Task: estimate the PET-MAD-S 1.6 (machine-learned potential) result for Ga$_{2}$AlIn$_{3}$P$_{3}$Sb$_{3}$ in P31m, #157.
Answer: cell volume V 327.5 Å³ and number of formula units Z 1

Q: What does r²SCAN give for Zr4RuAlC2 in P-6m2?
A: The volume of the conventional unit cell is 131.9 Å³ and the number of formula units Z is 1.

Task: estimate the SevenNet-l3i5 (machine-learned potential) result for CdTe (cadmium telluride) in P6$_{3}$/mmc, #194.
Answer: unit-cell volume 116.5 Å³, number of formula units Z 2 and volume per atom 29.12 Å³

Q: What does PET-MAD-S 1.6 (machine-learned potential) give for Si$_{5}$C$_{3}$Ge$_{2}$ in Imm2, #44?
A: The cell volume V is 291.2 Å³ and the number of formula units Z is 2.

Task: estimate the TM result for Ga$_{2}$PdAgTi$_{2}$ in P$\bar{6}$m2, #187.
Answer: conventional cell volume 92.99 Å³ and number of formula units Z 1

Task: estimate the r2SCAN+rVV10 result for Bi$_{3}$SbI$_{2}$Br$_{2}$ in Cm, #8.
Answer: cell volume 578.7 Å³ and number of atoms in the cell 16

Q: What does r²SCAN give for Fe$_{6}$Ge$_{5}$ in C2/m, #12?
A: The cell volume (44 atoms) is 579.5 Å³.

Q: What does PET-OMat-S (machine-learned potential) give for Rb$_{2}$TiCl$_{6}$ (rubidium hexachlorotitanate) in P$\bar{3}$m1, #164?
A: The unit cell volume (9 atoms) is 268.3 Å³ and the volume per atom is 29.81 Å³.

Task: estimate the GGA-PBEsol result for Al$_{2}$GaInB$_{2}$Sb$_{6}$ in C2, #5.
Answer: volume of the unit cell 618.7 Å³, number of formula units Z 2 and volume per atom 25.78 Å³

Task: estimate the r2SCAN+rVV10 result for LiNbO$_{3}$ (lithium niobate) in P2$_{1}$/m, #11.
Answer: unit cell volume (10 atoms) 115.1 Å³ and volume per atom 11.51 Å³

Q: What does HSE give for Cd$_{3}$SnSeTe$_{3}$ in Amm2, #38?
A: The unit cell volume is 527.2 Å³ and the number of formula units Z is 2.

Task: estimate the LAK result for MoCr in Pm$\bar{3}$m, #221.
Answer: cell volume V (Z = 1) 28.24 Å³ and volume per atom 14.12 Å³

Q: What does r²SCAN give for Pt$_{7}$MgGe$_{2}$ in I4/mmm, #139?
A: The cell volume V (20 atoms) is 320.8 Å³.

Q: What does HSE06+D3(BJ) give for Sb$_{2}$PS$_{2}$ in C2/m, #12?
A: The volume of the conventional unit cell (20 atoms) is 431.6 Å³.

Task: estimate the r2SCAN+SOC result for SnPtBaGe$_{2}$ in I4mm, #107.
Answer: unit cell volume 234.5 Å³ and number of atoms in the cell 10

Q: What does GGA-PBE give for TaLaSiO$_{6}$ in C2/c, #15?
A: The volume of the unit cell is 493.6 Å³ and the number of atoms in the cell is 36.

Task: estimate the r²SCAN result for LaAlSi2 in P-3m1.
Answer: volume of the conventional unit cell 173.8 Å³ and number of formula units Z 2

Task: estimate the SevenNet-l3i5 (machine-learned potential) result for L21 SnCoCu$_{2}$ (remark: not the ground state).
Answer: cell volume V 222.6 Å³ and number of atoms in the cell 16

Task: estimate the HSE result for NaK$_{2}$As in Cmcm, #63.
Answer: volume of the unit cell 549.3 Å³ and number of atoms in the cell 16

Task: estimate the HSE result for B20 AlPt in P2$_{1}$3, #198.
Answer: unit cell volume (8 atoms) 115.6 Å³

Q: What does rev-vdW-DF2 give for Pb$_{3}$GeO$_{4}$ in Cm, #8?
A: The cell volume (16 atoms) is 287.9 Å³.

Task: estimate the r²SCAN result for HfN$_{6}$ in P6$_{3}$/m, #176.
Answer: cell volume (14 atoms) 191.0 Å³

Q: What does r2SCAN+rVV10 give for C$_{28}$H$_{28}$N$_{4}$O$_{2}$S$_{2}$ in P$\bar{1}$, #2?
A: The unit-cell volume (Z = 1) is 612.5 Å³.

Task: estimate the r²SCAN result for NiRbH$_{3}$ in P6$_{3}$/mmc, #194.
Answer: cell volume V (Z = 2) 138.4 Å³

Task: estimate the r2SCAN+rVV10 result for Ge$_{3}$TeSe$_{2}$ in C2/m, #12.
Answer: cell volume V (24 atoms) 612.2 Å³

Q: What does r²SCAN give for AcF$_{3}$ (actinium fluoride) in Pmmn, #59?
A: The unit cell volume (Z = 2) is 109.8 Å³ and the volume per atom is 13.73 Å³.

Q: What does r²SCAN give for GaAuTe in P$\bar{3}$m1, #164?
A: The cell volume (Z = 2) is 178.9 Å³ and the volume per atom is 29.81 Å³.

Task: estimate the r²SCAN result for MoZn6 in Fm-3m.
Answer: unit cell volume (Z = 4) 442.4 Å³ and volume per atom 15.80 Å³

Task: estimate the r2SCAN+D4 result for P$_{2}$SeSBr$_{4}$ in P1, #1.
Answer: cell volume V 261.5 Å³ and number of formula units Z 1

Task: estimate the r²SCAN result for IrCu in P-6m2.
Answer: unit cell volume 26.35 Å³ and number of atoms in the cell 2

Q: What does r²SCAN give for PaBN in Cmcm, #63?
A: The cell volume V (Z = 4) is 145.2 Å³.

Task: estimate the r2SCAN+rVV10 result for PtRuZrSc in F$\bar{4}$3m, #216.
Answer: volume of the unit cell 277.0 Å³ and number of formula units Z 4